First-principles data

crystal & space group & theory & ΔH$_{f}$ [eV atom⁻¹] \\
\hline
Ca3C3Se & P3m1 & r²SCAN & -0.7 \\
C$_{5}$H$_{11}$N & P2$_{1}$/c, No. 14 & r²SCAN+rVV10 & -0.2 \\